{"formula": "Na2CuBe2O4", "sg": "C2/m", "xc": "r2SCAN shifted to the HSE06 gap", "n(0)": 1.68, "ε_inf": 2.84, "index of refraction at 589 nm": 1.72, "birefringence in the long-wavelength limit": 0.146, "optical birefringence at 589 nm": 0.182, "Abbe number (ν_d)": 25}
{"formula": "Li3NpN3", "sg": "Pm-3m", "case": "237Np Mössbauer spectrum", "xc": "r²SCAN", "chemical isomer shift of neptunium with respect to NpAl2 [mm/s]": -54, "Np quadrupole coupling constant [mm/s]": 0.00}
{"formula": "perovskite SrIrO3", "sg": "Pnma", "case": "dilute Sc solute", "xc": "r²SCAN", "remark": "it replaces Ir", "enthalpy of solution at saturation [eV]": -0.44, "volume change ΔV [Å³ per solute atom]": 3.4}
{"formula": "cubic CsCdCl3", "xc": "GGA-PBEsol", "remark": "without LO-TO splitting", "highest-frequency Γ mode without LO–TO splitting [cm-1]": 235}
{"formula": "Ba5In2Sb", "sg": "I4/mcm", "xc": "r²SCAN", "per-atom electron population of the occupied Ba(5p) states": 6.0, "occupied Ba 5p band center relative to the Fermi level [eV]": -14.45, "per-atom electron population of the occupied In(5s) states": 1.5, "occupied In 5s band center relative to the Fermi level [eV]": -5.03, "per-atom electron population of the occupied In(5p) states": 3.2, "occupied In 5p band center relative to the Fermi level [eV]": -0.98}
{"formula": "Ag4Al3(100) surface", "sg": "Immm", "case": "d_slab = 4.6 Å", "xc": "HSE03", "remark": "doubtful", "D(E) averaged from about 0.2 eV below to about 0.2 eV above E_F [states/eV per atom]": 0.403}
{"formula": "La4InSi3", "sg": "Pmm2", "xc": "r²SCAN", "electron spin polarisation at ε_F [%]": 11}
{"formula": "InGaSb2 (100) (P-4m2) [zincblende (110)]/ruthenium monosilicide (100) (P2_13) heterointerface", "xc": "r2SCAN+rVV10 with HSE06 band edges", "ΔE_v (InGaSb2 relative to RuSi) [eV]": -0.09, "ΔE_c (InGaSb2 relative to RuSi) [eV]": -0.67}
{"formula": "Nb12In3Sb", "sg": "Pmmm", "xc": "r²SCAN", "formation energy from the elements [eV/atom]": -0.12}
{"formula": "Ba2MgGa4Al3", "sg": "P-4m2", "xc": "r²SCAN", "average QTAIM charge of Ba [e]": 1.17, "average QTAIM charge of Mg [e]": 1.44, "average QTAIM charge of Ga [e]": -1.41, "average QTAIM charge of Al [e]": 0.62}
{"formula": "YHf2C3", "sg": "P-3m1", "xc": "HSE", "D(E) averaged from about 0.4 eV below to about 0.4 eV above E_F [states/eV per atom]": 0.275}
{"formula": "Hf4NbC2N3(010) surface", "sg": "Cm", "case": "d_slab = 9.0 Å", "xc": "r²SCAN", "WF [eV]": 2.51}